Simulation summary

formula	symmetry	functional	volume of the conventional unit cell (Z = 4) [Å³]
Mo$_2$NbW	Fm$\bar{3}$m	r²SCAN	258.9